formula, symmetry, case, theory, mean isomer shift against Ir metal [mm/s]
Sc₅NiIr₄, "P4/mmm, tetragonal", 193Ir Mössbauer spectrum, r2SCAN meta-GGA, 1.23
Ca2TaIr4Ga3, P-4m2, 193Ir Mössbauer spectrum, r2SCAN meta-GGA, 0.89
Ir₅Al₆, "Immm, orthorhombic", 193Ir Mössbauer spectrum, r2SCAN meta-GGA, -0.14